DFT results

## CaP2Sr (P-62m)
r2SCAN and r2SCAN+rVV10 results
max. polar LO freq.: 307 1/cm

## Sc6Fe2Pt (Immm)
DFT-r2SCAN results
formation energy from the elements: -0.32 eV atom⁻¹

## Cu5ZnAl4 (P4/mmm)
DFT-r2SCAN results
worst-axis resistivity scaling figure of merit ρ0 × λ: 14.0 ×10⁻¹⁶ Ω m²

## NiO4Ta (P2/c)
r2SCAN+U results
band gap pressure coefficient: 18.7 meV/GPa
computed hydrostatic deformation potential of the gap (dE_g/dlnV): -3.49 eV
computed change in the smallest direct energy gap per unit volumetric strain: -3.57 eV
logarithmic derivative of the magnetic moment with respect to volume: 2.33
inverse volume compressibility: 187 GPa

## Mn15CrO32 (C2/m)
r2SCAN+U results
effective mass of holes at an angle of 8° to [10−1]: 15 m0
effective mass of holes in the b direction: 23 m0
effective mass of holes at an angle of 2° to [101]: 27 m0

## NiO3Sn (R-3)
r2SCAN+U results
√⟨u²⟩ per Cartesian component for Ni at 0 K: 0.039 angstrom
√⟨u²⟩ per Cartesian component for Sn at 0 K: 0.030 angstrom
√⟨u²⟩ per Cartesian component for O at 0 K: 0.052 angstrom

## Cu2O4Tl3 (C2/c)
r2SCAN shifted to the HSE06 gap results
computed onset energy in excess of the band gap Eg: 0.00 eV
lowest photon energy with direct absorption coefficient α_dir ≥ 10 μm⁻¹: 1.12 eV
α at 589 nm (direct transitions only): 18 per μm
limiting efficiency of a 0.5-micrometre-thick solar cell based on the direct absorption spectrum: 32.6 %

## F6NpTl2 (Cmcm)
DFT-r2SCAN results
largest local moment: 2.57 μB
saturation magnetic polarisation Js: 0.00 T
energy change from FM to the most stable non-FM ordering: -2 meV per magnetic atom

## GaAl3P4 (P-43m), Ga vacancy
DFT-HSE06 results
emission bandwidth at 300 K for hole capture by a center of charge -2: 0.29 eV

## Al3PtSc2 (P63/mmc)
DFT-r2SCAN results
zz component of the Sc electric-field-gradient tensor in its principal axis system: -0.54 ×10²¹ V/m²
ηQ(Sc): 0.00
magnitude of e²qQ/h at the Sc site: 2.87 MHz
frequency of the uppermost Sc NQR line: 0.616 MHz
zz component of the Al electric-field-gradient tensor in its principal axis system: -0.94 ×10²¹ V/m²
ηQ(Al): 0.44

## Cs3KMg2Cl8 (P-3m1)
r2SCAN+rVV10 results
5p-projected electron count per Cs site in the occupied bands: 6.0
DOS-weighted average of E − E_VBM over occupied Cs 5p states: -5.92 eV
3p-projected electron count per K site in the occupied bands: 6.0
DOS-weighted average of E − E_VBM over occupied K 3p states: -10.90 eV
3p-projected electron count per Cl site in the occupied bands: 5.8
DOS-weighted average of E − E_VBM over occupied Cl 3p states: -0.82 eV

## Mg2Rb3Se6U (C2/m)
r2SCAN+rVV10 results
average Bader charge of Rb: 0.78 e
average Bader charge of Mg: 1.69 e
average Bader charge of U: 2.05 e
average Bader charge of Se: -1.30 e